We ran r2SCAN+rVV10 shifted to the HSE06 gap on OsC4O4Cl2 (P4_2/mnm) and found that its refractive index extrapolated to infinite wavelength is 1.88, its clamped-ion dielectric permittivity ε(∞) is 3.54, its refractive index at 589 nm is 1.94, its long-wavelength birefringence is 0.094, its birefringence Δn at 589 nm is 0.105 and its constringence is 21.
We ran r2SCAN+rVV10 shifted to the HSE06 gap on RbKPb2Cl6 (Amm2) and found that its refractive index extrapolated to infinite wavelength is 1.87, its clamped-ion dielectric permittivity ε(∞) is 3.51, its refractive index at 589 nm is 1.95, its long-wavelength birefringence is 0.039, its birefringence Δn at 589 nm is 0.057 and its constringence is 15.
When Li4Mn5O10 (P-1) is calculated with r2SCAN+U shifted to the HSE06 gap, the refractive index extrapolated to infinite wavelength is 2.13, the clamped-ion dielectric permittivity ε(∞) is 4.54, the refractive index at 589 nm is 2.23, the long-wavelength birefringence is 0.375, the birefringence Δn at 589 nm is 0.425 and the energy at which direct absorption first reaches 1 per micrometre is 2.94 eV.
We ran r2SCAN+rVV10 shifted to the HSE06 gap on C14H14O7Zn (P21) and found that its refractive index extrapolated to infinite wavelength is 1.79, its clamped-ion dielectric permittivity ε(∞) is 3.19, its refractive index at 589 nm is 1.85, its long-wavelength birefringence is 0.386, its birefringence Δn at 589 nm is 0.471 and its constringence is 15.
When Sr3OS2 (C2/c) is calculated with r2SCAN shifted to the HSE06 gap, the refractive index extrapolated to infinite wavelength is 2.02, the clamped-ion dielectric permittivity ε(∞) is 4.06, the refractive index at 589 nm is 2.08, the long-wavelength birefringence is 0.020, the birefringence Δn at 589 nm is 0.022 and the constringence is 20.
We ran r2SCAN+rVV10 shifted to the HSE06 gap on C14H14N2O4 (P-1) and found that its refractive index extrapolated to infinite wavelength is 1.76, its clamped-ion dielectric permittivity ε(∞) is 3.09, its refractive index at 589 nm is 1.80, its long-wavelength birefringence is 0.420, its birefringence Δn at 589 nm is 0.471 and its constringence is 25.
We ran r2SCAN+rVV10 shifted to the HSE06 gap on NiGa2S4 (P-3m1) and found that its refractive index extrapolated to infinite wavelength is 2.51, its clamped-ion dielectric permittivity ε(∞) is 6.32, its refractive index at 589 nm is 2.69, its long-wavelength birefringence is 0.067, its birefringence Δn at 589 nm is 0.047 and its energy at which direct absorption first reaches 1 per micrometre is 2.64 eV.
When Ca3MnI8 (R-3m) is calculated with r2SCAN+U+rVV10 shifted to the HSE06 gap, the refractive index extrapolated to infinite wavelength is 1.98, the clamped-ion dielectric permittivity ε(∞) is 3.93, the refractive index at 589 nm is 2.04, the long-wavelength birefringence is 0.026, the birefringence Δn at 589 nm is 0.031 and the constringence is 23.
When RaTcO3 (P63/mmc) is calculated with r2SCAN shifted to the HSE06 gap, the refractive index extrapolated to infinite wavelength is 2.44, the clamped-ion dielectric permittivity ε(∞) is 5.95, the refractive index at 589 nm is 2.63, the long-wavelength birefringence is 0.231, the birefringence Δn at 589 nm is 0.320 and the constringence is 8.0.
When CsH2AsO3S (Cm) is calculated with r2SCAN shifted to the HSE06 gap, the refractive index extrapolated to infinite wavelength is 1.71, the clamped-ion dielectric permittivity ε(∞) is 2.92, the refractive index at 589 nm is 1.73, the long-wavelength birefringence is 0.147, the birefringence Δn at 589 nm is 0.161 and the constringence is 39.
When CaAg2GaF8 (P2/m) is calculated with r2SCAN shifted to the HSE06 gap, the refractive index extrapolated to infinite wavelength is 2.09, the clamped-ion dielectric permittivity ε(∞) is 4.37, the refractive index at 589 nm is 1.40, the long-wavelength birefringence is 1.321, the birefringence Δn at 589 nm is 0.761 and the energy at which direct absorption first reaches 1 per micrometre is 0.97 eV.
When Ba3SrO4 (Pm-3m) is calculated with r2SCAN shifted to the HSE06 gap, the refractive index extrapolated to infinite wavelength is 1.90, the clamped-ion dielectric permittivity ε(∞) is 3.61, the refractive index at 589 nm is 1.94, the constringence is 29, the energy at which direct absorption first reaches 1 per micrometre is 3.73 eV and the theoretical blueshift of the absorption onset from the bandgap is 0.26 eV.